{"formula": "Mg₆AgIn₅", "sg": "Cmmm", "xc": "DFT (r2SCAN)", "C11 [GPa]": 83.9, "C12 [GPa]": 30.8, "C13 [GPa]": 36.3, "C22 [GPa]": 85.0, "C23 [GPa]": 35.1, "C33 [GPa]": 81.7}
{"formula": "ZrNi3Be2", "sg": "Cmmm", "case": "(110) surface, no spin", "xc": "DFT (LDA)", "surface formation energy [J m-2]": 2.6}